Simulation summary

Within hybrid DFT (HSE06), a (112)-oriented beta-chromium phosphate surface (O termination above O, from the bulk band edges) is found to have a surface electron affinity χ of 4.58 eV.
potassium germanide [No. 142] was studied in DFT (r2SCAN), where its non-SOC r2SCAN band gap equals 1.31 eV.